Calculated properties

Sc12Ni5Sb (space group Immm) by r²SCAN -> energy above the hull (EAH) 0.0 meV per atom, cohesive energy per atom 4.55 eV/atom, total DOS at the Fermi energy 0.78 per eV per atom, bare electronic specific heat coefficient γ 33.1 mJ/(mol K²), ρ 4.47 g cm⁻³, spin-orbit-corrected formation energy per atom -0.435 eV/atom
hexagonal AgCuSr (space group No. 187) by r²SCAN -> energy above the hull (EAH) 62 meV per atom, cohesive energy per atom 2.99 eV/atom, total DOS at the Fermi energy 0.36 per eV per atom, bare electronic specific heat coefficient γ 2.52 mJ/(mol K²), ρ 5.88 g cm⁻³
rhombohedral Ga2AgPdSc4 (space group No. 166) by r²SCAN -> energy above the hull (EAH) 14 meV per atom, cohesive energy per atom 4.23 eV/atom, total DOS at the Fermi energy 0.51 per eV per atom, bare electronic specific heat coefficient γ 9.52 mJ/(mol K²), ρ 5.86 g cm⁻³
tetragonal PdRh2LaB (space group No. 123) by r²SCAN -> energy above the hull (EAH) 13 meV per atom, cohesive energy per atom 5.77 eV/atom, total DOS at the Fermi energy 0.13 per eV per atom, bare electronic specific heat coefficient γ 1.50 mJ/(mol K²), ρ 9.73 g cm⁻³